Calculations on LaPtGe [I4_1md] with PET-OMat-S (machine-learned potential) yield a volume of the conventional unit cell of 281.2 Å³ and a number of atoms in the cell of 12.
Calculations on WRu6Al5 [Cmmm] with r²SCAN yield a volume of the conventional unit cell (24 atoms) of 324.9 Å³.
Calculations on SnPtS4 [Imma] with PET-OMat-S (machine-learned potential) yield a volume of the conventional unit cell of 551.1 Å³, a number of formula units Z of 4 and a volume per atom of 22.96 Å³.
Calculations on Li3AgO2 [Ibam] with r²SCAN yield a volume of the conventional unit cell (Z = 4) of 250.3 Å³.
With rVV10, we obtain for C12H10P2Te2 [P1] (remark: doubtful: it relaxed to a cell whose proportions differ from the given one's by over 8%) a volume of the conventional unit cell (Z = 1) of 341.8 Å³.
Calculations on Zn2STe [P3m1] with PET-MAD-S 1.6+D3(BJ) (machine-learned potential) yield a volume of the conventional unit cell (4 atoms) of 94.13 Å³.
Calculations on TaSi [Cmmm] with PBE yield a volume of the conventional unit cell of 63.32 Å³ and a number of formula units Z of 2.
With r²SCAN+rVV10, we obtain for Ce3Au2Sb3 [P6_3/mmc] a volume of the conventional unit cell of 446.2 Å³ and a number of formula units Z of 2.
Calculations on TlHg2Br5 [P2_1/m] with r²SCAN+rVV10 yield a volume of the conventional unit cell (16 atoms) of 505.1 Å³ and a volume per atom of 31.57 Å³.
Calculations on tiemannite (HgSe) with B3LYP yield a volume of the conventional unit cell (Z = 4) of 250.6 Å³.
Calculations on CaLaNi4Si2 [P-6m2] with r²SCAN yield a volume of the conventional unit cell (8 atoms) of 136.6 Å³.
Calculations on WMoS2Te2 [P-6m2] with PBE+D3(BJ) yield a volume of the conventional unit cell of 123.1 Å³, a number of formula units Z of 1 and a volume per atom of 20.51 Å³.
Calculations on Pt6Zn2N [Fm-3m] with rev-vdW-DF2 yield a volume of the conventional unit cell of 523.8 Å³ and a number of atoms in the cell of 36.
With r²SCAN, we obtain for Fe4Pt2Pd2Ni [C2/m] a volume of the conventional unit cell of 243.0 Å³ and a number of formula units Z of 2.
With r²SCAN, we obtain for W3Li2 [I4/mmm] a volume of the conventional unit cell (10 atoms) of 158.8 Å³.
With r²SCAN, we obtain for BaHg2(AsO4)2 [P2_1/c] a volume of the conventional unit cell of 871.5 Å³ and a number of formula units Z of 4.